Computed values

With r2SCAN, we obtain for tetragonal TaRhPdPt (I-4m2) a wavelength of the dip in reflectivity of 600 nm and a minimum reflectance of the dip of 50 %. With r2SCAN, we obtain for tetragonal WRh8 (I4/mmm) a wavelength of the dip in reflectivity of 580 nm and a minimum reflectance of the dip of 72 %. With r2SCAN, we obtain for hexagonal Y3Mg3Pd2Ag (P-62m) a wavelength of the dip in reflectivity of 420 nm and a minimum reflectance of the dip of 48 %. With r2SCAN, we obtain for tetragonal Ca2Ni4InSb3 (P-4m2) a wavelength of the dip in reflectivity of 440 nm and a minimum reflectance of the dip of 30 %. Calculations on A-site-ordered BaNdMn2O6 with r2SCAN+U yield a wavelength of the dip in reflectivity of 500 nm and a minimum reflectance of the dip of 6 %. With r2SCAN, we obtain for orthorhombic SrCaAgAu (Amm2) a wavelength of the dip in reflectivity of 660 nm and a minimum reflectance of the dip of 55 %. With r2SCAN, we obtain for trigonal Ba2Ag6In (P-3m1) a wavelength of the dip in reflectivity of 460 nm and a minimum reflectance of the dip of 58 %. Calculations on tetragonal LaZn4Si3 (P4/mmm) with r2SCAN yield a wavelength of the dip in reflectivity of 540 nm and a minimum reflectance of the dip of 56 %. With r2SCAN, we obtain for HfRhPdZn (F-43m) a wavelength of the dip in reflectivity of 550 nm and a minimum reflectance of the dip of 33 %. With r2SCAN, we obtain for cubic Gd2AgHg (Fm-3m) a wavelength of the dip in reflectivity of 390 nm and a minimum reflectance of the dip of 35 %. With r2SCAN, we obtain for MgCu4Sb2 (P42/mnm) a wavelength of the dip in reflectivity of 440 nm and a minimum reflectance of the dip of 51 %. Calculations on hexagonal La2PdSb2 (P6_3mc) with r2SCAN+rVV10 yield a wavelength of the dip in reflectivity of 460 nm and a minimum reflectance of the dip of 36 %. With r2SCAN, we obtain for hexagonal YAuZn (P6_3/mmc) a wavelength of the dip in reflectivity of 410 nm and a minimum reflectance of the dip of 31 %. With r2SCAN, we obtain for Au2InTe (P4/mmm) a wavelength of the dip in reflectivity of 600 nm and a minimum reflectance of the dip of 65 %. With r2SCAN, we obtain for tetragonal MnFePd6 (P4/mmm) a wavelength of the dip in reflectivity of 570 nm and a minimum reflectance of the dip of 56 %. With r2SCAN, we obtain for rhombohedral La6RhIrPt2 (R3) a wavelength of the dip in reflectivity of 480 nm and a minimum reflectance of the dip of 38 %.